Calculated properties

| Formula | Symmetry | System | Method | 50% quantile of the κ_L-weighted phonon frequency distribution [cm^-1] | 90% quantile of the κ_L-weighted phonon frequency distribution [cm^-1] |
|---|---|---|---|---|---|
| In4Bi2S9 | P-3c1, no. 165 | at 300 K | DFT-r2SCAN | 29 | 91 |
| SnCu2Te3 | Imm2, no. 44 | at 300 K | r2SCAN+rVV10 | 32 | 70 |